Calculations on InLi₂Pt in F-43m with DFT-r2SCAN yield a phonon-limited resistivity at 300 K along the best direction in r2SCAN of 8.95 μΩ cm.

With DFT-r2SCAN, we obtain for LaN₂Zr in R-3m a phonon-limited resistivity at 300 K along the best direction in r2SCAN of 20.12 μΩ cm, a ratio of the highest to the lowest resistivity by direction in r2SCAN of 1.14, a phonon-limited resistivity at 77 K by Ziman's formula in r2SCAN of 2.02 μΩ cm, a rise of the phonon-limited resistivity with temperature at 300 K of 0.43 % per K, a Drude lifetime of the electrons at 300 K in r2SCAN of 8.0 fs and a plasma energy in r2SCAN of 5.40 eV.

With DFT-r2SCAN, we obtain for ThIrGa in P-62m a phonon-limited resistivity at 300 K along the best direction in r2SCAN of 40.70 μΩ cm, a ratio of the highest to the lowest resistivity by direction in r2SCAN of 1.51, a phonon-limited resistivity at 77 K by Ziman's formula in r2SCAN of 10.61 μΩ cm, a rise of the phonon-limited resistivity with temperature at 300 K in r2SCAN of 0.35 % per K, a Drude lifetime of the electrons at 300 K of 8.8 fs and a plasma energy in r2SCAN of 3.25 eV.

With DFT-r2SCAN, we obtain for Al₄CoScSi in P4/mmm a phonon-limited resistivity at 300 K along the best direction in r2SCAN of 8.91 μΩ cm, a ratio of the highest to the lowest resistivity by direction in r2SCAN of 4.39, a phonon-limited resistivity at 77 K by Ziman's formula in r2SCAN of 1.24 μΩ cm, a rise of the phonon-limited resistivity with temperature at 300 K in r2SCAN of 0.39 % per K, a Drude lifetime of the electrons at 300 K in r2SCAN of 17.9 fs and a plasma energy in r2SCAN of 4.77 eV.

Calculations on BaNiSn₃ in I4mm with DFT-r2SCAN yield a phonon-limited resistivity at 300 K along the best direction in r2SCAN of 18.49 μΩ cm, a ratio of the highest to the lowest resistivity by direction in r2SCAN of 1.44, a phonon-limited resistivity at 77 K by Ziman's formula in r2SCAN of 4.00 μΩ cm, a rise of the phonon-limited resistivity with temperature at 300 K in r2SCAN of 0.348 % per K, a Drude lifetime of the electrons at 300 K in r2SCAN of 13.5 fs and a plasma energy in r2SCAN of 4.19 eV.

With DFT-r2SCAN, we obtain for Li₂PdSn in F-43m a phonon-limited resistivity at 300 K along the best direction in r2SCAN of 8.32 μΩ cm, a ratio of the highest to the lowest resistivity by direction in r2SCAN of 1, a phonon-limited resistivity at 77 K by Ziman's formula in r2SCAN of 1.45 μΩ cm, a rise of the phonon-limited resistivity with temperature at 300 K in r2SCAN of 0.37 % per K, a Drude lifetime of the electrons at 300 K in r2SCAN of 10.9 fs and a plasma energy in r2SCAN of 7.33 eV.

Calculations on CaRhH2 in P4/mmm with DFT-r2SCAN yield a phonon-limited resistivity at 300 K along the best direction in r2SCAN of 2.81 μΩ cm, a ratio of the highest to the lowest resistivity by direction in r2SCAN of 2.87, a phonon-limited resistivity at 77 K by Ziman's formula in r2SCAN of 0.45 μΩ cm, a rise of the phonon-limited resistivity with temperature at 300 K of 0.51 % per K, a Drude lifetime of the electrons at 300 K in r2SCAN of 44.6 fs and a plasma energy in r2SCAN of 5.53 eV.

With DFT-r2SCAN, we obtain for CsCl-type AlIr a phonon-limited resistivity at 300 K along the best direction in r2SCAN of 3.28 μΩ cm, a ratio of the highest to the lowest resistivity by direction in r2SCAN of 1, a phonon-limited resistivity at 77 K by Ziman's formula of 0.48 μΩ cm, a rise of the phonon-limited resistivity with temperature at 300 K in r2SCAN of 0.38 % per K, a Drude lifetime of the electrons at 300 K in r2SCAN of 78.6 fs and a plasma energy in r2SCAN of 4.36 eV.

Calculations on antiperovskite PPt₃Sr with DFT-r2SCAN yield a phonon-limited resistivity at 300 K along the best direction in r2SCAN of 148.27 μΩ cm, a ratio of the highest to the lowest resistivity by direction in r2SCAN of 1.35, a phonon-limited resistivity at 77 K by Ziman's formula in r2SCAN of 43.69 μΩ cm, a rise of the phonon-limited resistivity with temperature at 300 K in r2SCAN of 0.337 % per K, a Drude lifetime of the electrons at 300 K in r2SCAN of 2.0 fs and a plasma energy in r2SCAN of 3.69 eV.

Calculations on Li2IrGa in F-43m with DFT-r2SCAN yield a phonon-limited resistivity at 300 K along the best direction in r2SCAN of 6.97 μΩ cm, a ratio of the highest to the lowest resistivity by direction in r2SCAN of 1, a phonon-limited resistivity at 77 K by Ziman's formula in r2SCAN of 1.13 μΩ cm, a rise of the phonon-limited resistivity with temperature at 300 K in r2SCAN of 0.38 % per K, a Drude lifetime of the electrons at 300 K in r2SCAN of 15.7 fs and a plasma energy in r2SCAN of 6.69 eV.

With DFT-r2SCAN, we obtain for AuCdSb in F-43m a phonon-limited resistivity at 300 K along the best direction in r2SCAN of 24.03 μΩ cm.

With DFT-r2SCAN, we obtain for BaSn₃ in P6₃/mmc a phonon-limited resistivity at 300 K along the best direction in r2SCAN of 18.27 μΩ cm, a ratio of the highest to the lowest resistivity by direction in r2SCAN of 6.17, a phonon-limited resistivity at 77 K by Ziman's formula of 9.43 μΩ cm, a rise of the phonon-limited resistivity with temperature at 300 K in r2SCAN of 0.34 % per K, a Drude lifetime of the electrons at 300 K in r2SCAN of 4.3 fs and a plasma energy in r2SCAN of 5.24 eV.